Computed values

V5NiGe2 [I4/mcm]
functional: PBEsol
average volume per atom: 13 Å³/atom

Mg2MnH7 [P42nm]
functional: r²SCAN
net magnetic moment μ: 0.0 μB/atom